NiPd5Se8 in F-43m / r2SCAN / energy above the ground-state hull: 44 meV atom⁻¹ / cohesive energy (E_coh): 3.56 eV/atom / N(E_F): 0.53 per eV per atom / bare electronic specific heat coefficient γ: 17.5 mJ/(mol K²) / density: 7.14 g/cm^3